Computed values

MgAl₂TeSe₃ (space group P1, #1) was studied in r2SCAN (remark: signs depend on the cell's orientation), where its nonlinear optical coefficient d23 equals -1.39 pm/V, its nonlinear optical coefficient d22 equals -0.55 pm/V, its nonlinear optical coefficient d16 equals -0.15 pm/V and its nonlinear optical coefficient d12 equals -0.03 pm/V.

Within r2SCAN, Al₂BiAs (space group I4̄2d, #122) (remark: signs depend on the cell's orientation) is found to have a nonlinear optical coefficient d14 of -60.3 pm/V.

CaAg2TiS4 (space group I-42m) was studied in r2SCAN (remark: signs depend on the cell's orientation), where its nonlinear optical coefficient d14 equals -42.4 pm/V.

InGaS₃ (space group Cmc2₁, #36) was studied in r2SCAN (remark: signs depend on the cell's orientation), where its nonlinear optical coefficient d32 equals 6.32 pm/V, its nonlinear optical coefficient d33 equals -5.24 pm/V and its nonlinear optical coefficient d31 equals 4.90 pm/V.

Within r2SCAN, MgGaAlTe₂Se₂ (space group P1, #1) (remark: signs depend on the cell's orientation) is found to have a nonlinear optical coefficient d31 of 3.31 pm/V, a nonlinear optical coefficient d11 of 2.83 pm/V, a nonlinear optical coefficient d16 of -1.83 pm/V and a nonlinear optical coefficient d13 of -1.26 pm/V.

Within r2SCAN, Hf₂Sb₂S₇ (space group Imm2, #44) (remark: signs depend on the cell's orientation) is found to have a nonlinear optical coefficient d33 of -27.9 pm/V, a nonlinear optical coefficient d31 of 25.6 pm/V and a nonlinear optical coefficient d32 of -17.1 pm/V.

CaLaAsTe (space group R3m) was studied in r2SCAN (remark: signs depend on the cell's orientation), where its nonlinear optical coefficient d33 equals -14.2 pm/V, its nonlinear optical coefficient d31 equals -6.22 pm/V and its nonlinear optical coefficient d22 equals 2.36 pm/V.

RbCa(CO₃)F (space group P6̄2m, #189) was studied in r2SCAN (remark: signs depend on the cell's orientation), where its nonlinear optical coefficient d11 equals 1.18 pm/V.